{"formula": "MnGe2", "sg": "I4/mcm", "xc": "DFT-r2SCAN", "maximum spin moment within an atomic sphere [μ_B]": 2.69}